First-principles data

## Mg₅B₂ (I4/mcm, #140)
DFT (r2SCAN) results
energy of formation: 0.20 eV/atom

## Ti₃Pd₃Ge₂Si (P6̄2m, #189)
hybrid DFT (HSE06) results
remark: doubtful: it includes the strain energy of another functional's geometry
energy of formation: -0.84 eV/atom

## NiOsF₆ (R3̄, #148)
DFT (r2SCAN) results
energy of formation: -2.00 eV/atom

## Pb₄MgS₅ (C2/m, #12)
r2SCAN+rVV10 results
energy of formation: -0.84 eV/atom

## SrBe₂PAs (I4mm, #107)
SevenNet-l3i5 (machine-learned potential) results
energy of formation: -0.68 eV/atom

## CdAlSbTe (R3m, #160)
HSE06+D3 results
energy of formation: -0.10 eV/atom

## NbSn₂ (P6₄22, #181)
hybrid DFT (HSE06) results
remark: doubtful: it includes the strain energy of another functional's geometry
energy of formation: -0.14 eV/atom

## ScMg₂CBi (P4/mmm, #123)
DFT (r2SCAN) results
energy of formation: -0.41 eV/atom